GaBNP in P3m1
functional: DFT-PBE
calculated minimum vertical band gap: 0.519 eV

Hf3Ni3Bi4 in I-43d
functional: DFT-r2SCAN
theoretical density: 12.91 g/cm³
formation energy ΔEcp relative to the most competing phases: 110 meV per atom
E_coh per atom: 4.46 eV/atom

Ca2ScAsO6 in R-3
functional: HSE06, of the electrons alone, at long wavelengths
real part of the refractive index: 1.935
n_max − n_min: 0.022

B2 CoAl in Pm-3m, +0.8% biaxial strain in the (001) plane
functional: DFT-PBE
near-Fermi-level density of states (DOS, window half-width ≈ 0.2 eV): 0.461 states/eV per atom
mean Fermi speed: 3.038 10⁵ m/s
isotropically averaged Drude plasma energy: 3.923 eV
intraband plasma energy for polarisation parallel to the basal plane: 3.943 eV
c-axis Drude plasma frequency: 3.883 eV
ρ0λ averaged over transport directions: 17.35 10⁻¹⁶ Ω m²

hexagonal diamond silicon
functional: SCC-DFTB (tight binding)
average electron effective mass: 0.10 m₀
experiment: Si (phase not stated): electron mass 0.19 m_e (smallest effective mass)

KNa(NO3)2 in R-3
functional: r2SCAN+rVV10
theoretical density: 2.25 g/cm³
formation energy ΔEcp relative to the most competing phases: 16 meV per atom
E_coh per atom: 3.94 eV/atom

BaPd4P4 in I4/m
functional: DFT-r2SCAN
theoretical density: 6.28 g/cm³
formation energy ΔEcp relative to the most competing phases: 180 meV per atom
E_coh per atom: 4.12 eV/atom
density of states at the Fermi level: 0.55 per eV per atom

CuAu-ordered GaAlAs2 in P-4m2, -0.8% uniaxial strain along [001]
functional: DFT-r2SCAN
harmonic average of the effective mass of holes over crystal directions: 0.199 m₀
energy relative to the unstrained structure: 0.380 meV per atom
longitudinal stress in uniaxial tension (+) or compression (−): -0.643 GPa

InP (indium phosphide), +2% biaxial (110) strain at constant perpendicular cell length
functional: DFT-PBEsol
mean nearest-neighbour distance: 2.574 Å
minimum first-shell distance around P: 2.574 Å
maximum first-shell P–neighbour separation r_max: 2.587 Å

Na2PdAs2 in Cmcm
functional: r2SCAN+rVV10
magnetic moment per atom: 0.0 μB/atom

LuYRh4 in F-43m
functional: r2SCAN+rVV10, from the optical spectrum
conduction-electron plasma energy: 3.71 eV

Rb3YBr6 in R3
functional: r2SCAN0
E_f: -2.2 eV/atom

HfSSe in P2/m, +1.5% biaxial strain in the (100) plane
functional: MACE-MPA-0+D3(BJ) (machine-learned potential)
energy relative to the unstrained structure: 4.657 meV per atom
avg. in-plane stress (+ = tension): 2.114 GPa

RhAl (rhodium aluminide) in P63/mmc
functional: DFT-r2SCAN
elastic constant C33: 355.0 GPa
elastic constant C44: 59.84 GPa
isotropically averaged Drude plasma energy: 6.740 eV
intraband plasma energy for polarisation parallel to the basal plane: 6.021 eV
c-axis Drude plasma frequency: 7.986 eV
ρ0λ averaged over transport directions: 7.521 10⁻¹⁶ Ω m²

ScReB2 in Pnma
functional: DFT-PBE
theoretical density: 9.09 g/cm³
formation energy ΔEcp relative to the most competing phases: -13 meV per atom
E_coh per atom: 6.77 eV/atom
density of states at the Fermi level: 0.14 per eV per atom

ScTaO4 (scandium tantalate) in P-4m2, fixed YTaO4 cell
functional: DFT-PBE
lowest ω_opt(Γ) (< 0 if imaginary): -146.8 cm⁻¹
one-third of the trace of the high-frequency dielectric tensor: 6.035

Au3Mg2 in P-3m1
functional: DFT (LDA)
near-Fermi-level density of states (DOS, window half-width ≈ 0.4 eV): 0.335 states/eV per atom

LiLaSbAs in P4/nmm
functional: r2SCAN+rVV10
atomic volume: 24 Å3/atom

Rb2CuScCl6 in Fm-3m
functional: r2SCAN+rVV10
theoretical density: 3.31 g/cm³
formation energy ΔEcp relative to the most competing phases: 16 meV per atom
E_coh per atom: 3.88 eV/atom

GeSiCSn(11-20) surface in R3m, 7.5 Å thick film
functional: rSCAN
calculated energy gap: 0.3 eV

Sn2STe in P4/mmm, at a pressure of 2 GPa
functional: DFT-r2SCAN
calculated energy gap: 0.0 eV

quadruple perovskite AgCu3V4O12
functional: DFT-PBE
theoretical density: 5.90 g/cm³
formation energy ΔEcp relative to the most competing phases: 133 meV per atom
E_coh per atom: 5.21 eV/atom
density of states at the Fermi level: 0.34 per eV per atom

TiCrB2 in Amm2
functional: DFT-r2SCAN
atomic volume: 9 Å3/atom

TlAlO2 in Pnma
functional: r2SCAN, averaged at 300 K
direction-averaged hole mass: 2.60 m₀